CdGa4P4S (R3m) by r²SCAN -> K 81.5 GPa